First-principles data

We ran r2SCAN+rVV10 with HSE06 band edges on the tetragonal BaHBr(001)/cubic Lu2O3(100) heterointerface and found that its valence band offset E_v(BaHBr) − E_v(Lu2O3) is 1.13 eV and its conduction band offset E_c(BaHBr) − E_c(Lu2O3) is -0.505 eV.

When the orthorhombic ZnSiN2(100)/hexagonal GaN(10-10) heterointerface is calculated with r2SCAN+rVV10 with HSE06 band edges, the valence band offset E_v(ZnSiN2) − E_v(GaN) is -0.51 eV and the conduction band offset E_c(ZnSiN2) − E_c(GaN) is 1.17 eV.

When the cubic MgO(100)/rhombohedral KDyS2(10-14) heterointerface is calculated with r2SCAN+rVV10 with HSE06 band edges (remark: 4f levels left out), the valence band offset E_v(MgO) − E_v(KDyS2) is -0.590 eV and the conduction band offset E_c(MgO) − E_c(KDyS2) is 2.94 eV.

We ran r2SCAN+rVV10 with HSE06 band edges on P3121 B2O3(01-11) on R3m MoS2(0001) and found that its valence band offset E_v(B2O3) − E_v(MoS2) is -4.03 eV and its conduction band offset E_c(B2O3) − E_c(MoS2) is 3.07 eV.

We ran r2SCAN+rVV10 with HSE06 band edges on the orthorhombic SrCaSi(100)/cubic BP(110) heterointerface and found that its valence band offset E_v(SrCaSi) − E_v(BP) is 1.14 eV and its conduction band offset E_c(SrCaSi) − E_c(BP) is 0.04 eV.

We ran r2SCAN+rVV10 with HSE06 band edges on the cubic Be2C(111)/orthorhombic LaYO3(110) heterointerface and found that its valence band offset E_v(Be2C) − E_v(LaYO3) is 3.67 eV and its conduction band offset E_c(Be2C) − E_c(LaYO3) is -0.773 eV.

We ran r2SCAN+rVV10 with HSE06 band edges on the tetragonal AlInP2(100) [zincblende (110)]/tetragonal CdSnP2(110) heterointerface (remark: not checked against measurements) and found that its valence band offset E_v(AlInP2) − E_v(CdSnP2) is -0.36 eV and its conduction band offset E_c(AlInP2) − E_c(CdSnP2) is 0.62 eV.

When the orthorhombic PtF4(010)/hexagonal Sc2O2S(0001) heterointerface is calculated with r2SCAN+rVV10 with HSE06 band edges, the valence band offset E_v(PtF4) − E_v(Sc2O2S) is -1.95 eV and the conduction band offset E_c(PtF4) − E_c(Sc2O2S) is -1.89 eV.

We ran r2SCAN+rVV10 with HSE06 band edges on the cubic PbTiO3(100)/TiO2(112) (I4_1/amd) heterointerface and found that its valence band offset E_v(PbTiO3) − E_v(TiO2) is 2.83 eV and its conduction band offset E_c(PbTiO3) − E_c(TiO2) is 1.95 eV.

When the TiO2(101) (P4_2/mnm)/hexagonal SrAgP(10-12) heterointerface is calculated with r2SCAN+rVV10 with HSE06 band edges, the valence band offset E_v(TiO2) − E_v(SrAgP) is -3.17 eV and the conduction band offset E_c(TiO2) − E_c(SrAgP) is -0.742 eV.

We ran r2SCAN+rVV10 with HSE06 band edges on the cubic GaAs(111)B/cubic AlP(111)A heterointerface, coincidence cell 3 (remark: not checked against measurements) and found that its valence band offset E_v(GaAs) − E_v(AlP) is 1.30 eV.

We ran r2SCAN+rVV10 with HSE06 band edges on the tetragonal ZnGeP2(110)/cubic Si(110) heterointerface and found that its valence band offset E_v(ZnGeP2) − E_v(Si) is -0.256 eV and its conduction band offset E_c(ZnGeP2) − E_c(Si) is 0.495 eV.

We ran r2SCAN+rVV10 with HSE06 band edges on Pna21 BeSiN2(010) on Pnma Ca2Sn(100) and found that its valence band offset E_v(BeSiN2) − E_v(Ca2Sn) is -3.62 eV and its conduction band offset E_c(BeSiN2) − E_c(Ca2Sn) is 2.51 eV.

When P-4m2 CdZnTe2(001) [zincblende (100)] on I-42d ZnSnSb2(100), fit 3 is calculated with DFT-HSE06 (remark: not checked against measurements), the valence band offset E_v(CdZnTe2) − E_v(ZnSnSb2) is -0.55 eV and the conduction band offset E_c(CdZnTe2) − E_c(ZnSnSb2) is 0.62 eV.

We ran r2SCAN+rVV10 with HSE06 band edges on Fm-3m CeO2(111) on P63mc ZnO(0001)A and found that its valence band offset E_v(CeO2) − E_v(ZnO) is -0.376 eV and its conduction band offset E_c(CeO2) − E_c(ZnO) is 0.579 eV.

We ran r2SCAN+rVV10 with HSE06 band edges on Fm-3m Cs2TeBr6(111) on C2/c BiO2(111) and found that its valence band offset E_v(Cs2TeBr6) − E_v(BiO2) is 1.13 eV and its conduction band offset E_c(Cs2TeBr6) − E_c(BiO2) is 1.26 eV.

We ran r2SCAN+rVV10 with HSE06 band edges on P63mc GaN(10-10) on Pna21 ZnGeN2(100) and found that its valence band offset E_v(GaN) − E_v(ZnGeN2) is 0.0851 eV and its conduction band offset E_c(GaN) − E_c(ZnGeN2) is 0.0201 eV. Experimentally, the interface of GaN with ZnGeN2 has a valence band offset of 1.55 eV (ZnGeN2's edge is the higher, film, average of Zn 3d and Ge 3d results, XPS).

We ran r2SCAN+rVV10 with HSE06 band edges on the cubic InSb(110)/rhombohedral NaScO2(10-14) heterointerface and found that its valence band offset E_v(InSb) − E_v(NaScO2) is 2.62 eV and its conduction band offset E_c(InSb) − E_c(NaScO2) is -3.08 eV.

When the cubic Ca3BiN(100)/orthorhombic ScAlN2(010) [wurtzite (10-10)] heterointerface, coincidence cell 3 is calculated with r2SCAN+rVV10 with HSE06 band edges, the valence band offset E_v(Ca3BiN) − E_v(ScAlN2) is 1.88 eV and the conduction band offset E_c(Ca3BiN) − E_c(ScAlN2) is -1.62 eV.

We ran r2SCAN+rVV10 with HSE06 band edges on P-3m1 MgBr2(0001) on P-3m1 CaZn2P2(0001) and found that its valence band offset E_v(MgBr2) − E_v(CaZn2P2) is -4.03 eV and its conduction band offset E_c(MgBr2) − E_c(CaZn2P2) is -0.07 eV.

We ran r2SCAN+rVV10 with HSE06 band edges on the cubic KBr(110)/cubic BaO(100) heterointerface and found that its valence band offset E_v(KBr) − E_v(BaO) is -1.85 eV and its conduction band offset E_c(KBr) − E_c(BaO) is 0.439 eV.

When the trigonal GeO2(10-10)/tetragonal AgInSe2(101) heterointerface is calculated with r2SCAN+rVV10 with HSE06 band edges, the valence band offset E_v(GeO2) − E_v(AgInSe2) is -2.96 eV and the conduction band offset E_c(GeO2) − E_c(AgInSe2) is 1.59 eV.

When Pna21 BiInO3(110) on I-43m Li3NbO4(100) is calculated with r2SCAN+rVV10 with HSE06 band edges, the valence band offset E_v(BiInO3) − E_v(Li3NbO4) is 1.25 eV.

We ran r2SCAN+rVV10 with HSE06 band edges on the rhombohedral InSe(0001)/hexagonal CdS(10-10) heterointerface and found that its valence band offset E_v(InSe) − E_v(CdS) is 0.240 eV and its conduction band offset E_c(InSe) − E_c(CdS) is -0.828 eV.

We ran r2SCAN+rVV10 with HSE06 band edges on the cubic CaF2(110)/tetragonal AgGaS2(110) heterointerface and found that its valence band offset E_v(CaF2) − E_v(AgGaS2) is -4.19 eV and its conduction band offset E_c(CaF2) − E_c(AgGaS2) is 3.04 eV.

When the tetragonal CdSnAs2(110)/cubic PbSe(110) heterointerface is calculated with r2SCAN+rVV10 with HSE06 band edges, the valence band offset E_v(CdSnAs2) − E_v(PbSe) is -0.0494 eV.

We ran r2SCAN+rVV10 with HSE06 band edges on the hexagonal WSe2(0001)/cubic Mg2GeO4(111) heterointerface and found that its valence band offset E_v(WSe2) − E_v(Mg2GeO4) is 4.35 eV and its conduction band offset E_c(WSe2) − E_c(Mg2GeO4) is 0.51 eV.

We ran r2SCAN+rVV10 with HSE06 band edges on the rhombohedral TeO3(11-20)/rhombohedral RbSmS2(10-14) heterointerface (remark: 4f levels left out) and found that its valence band offset E_v(TeO3) − E_v(RbSmS2) is -2.52 eV and its conduction band offset E_c(TeO3) − E_c(RbSmS2) is -2.46 eV.

When the trigonal BaMg2P2(0001)/cubic Mg2Ge(111) heterointerface, coincidence cell 2 is calculated with r2SCAN+rVV10 with HSE06 band edges, the valence band offset E_v(BaMg2P2) − E_v(Mg2Ge) is -1.59 eV and the conduction band offset E_c(BaMg2P2) − E_c(Mg2Ge) is -0.259 eV.

We ran r2SCAN+rVV10 with HSE06 band edges on R-3m Bi2GeTe4(0001) on P42/mnm GeO2(100) and found that its valence band offset E_v(Bi2GeTe4) − E_v(GeO2) is 3.78 eV.

We ran r2SCAN+rVV10 with HSE06 band edges on the hexagonal Na3Sb(10-11)/orthorhombic GeAsSe(001) heterointerface and found that its valence band offset E_v(Na3Sb) − E_v(GeAsSe) is 1.49 eV and its conduction band offset E_c(Na3Sb) − E_c(GeAsSe) is 0.105 eV.

We ran r2SCAN+rVV10 with HSE06 band edges on the monoclinic LaNbO4(010)/orthorhombic Ta3N5(110) heterointerface and found that its valence band offset E_v(LaNbO4) − E_v(Ta3N5) is -2.58 eV and its conduction band offset E_c(LaNbO4) − E_c(Ta3N5) is 0.45 eV.